At the r²SCAN+rVV10 level, Ag2RbAsS4 [I222] shows an As 4p orbital occupancy per atom of 2.7, a S 3p orbital occupancy per atom of 4.7 and a centre of gravity of the occupied S 3p states with respect to the top of the valence band of -3.42 eV.
According to r²SCAN, TiCrRhGa [F-43m] has a Ga 4s orbital occupancy per atom of 1.2, a normalized first moment of the occupied Ga 4s projected density of states about E_F of -7.92 eV, a Ga 4p orbital occupancy per atom of 2.6 and a normalized first moment of the occupied Ga 4p projected density of states about E_F of -3.76 eV.
According to r²SCAN, La4C2N5 [C2/m] has a La 5d orbital occupancy per atom of 1.5, a normalized first moment of the occupied La 5d projected density of states about E_F of -3.59 eV, a La 4f orbital occupancy per atom of 0.2, a normalized first moment of the occupied La 4f projected density of states about E_F of -2.71 eV, a C 2p orbital occupancy per atom of 1.7 and a normalized first moment of the occupied C 2p projected density of states about E_F of -6.40 eV.
According to r²SCAN+rVV10, ZnTlKCl4 [P2_1/m] has a K 3p orbital occupancy per atom of 6.0, a centre of gravity of the occupied K 3p states with respect to the top of the valence band of -11.67 eV, a Tl 6s orbital occupancy per atom of 2.0, a centre of gravity of the occupied Tl 6s states with respect to the top of the valence band of -2.64 eV, a Tl 6p orbital occupancy per atom of 0.7 and a Zn 3d orbital occupancy per atom of 10.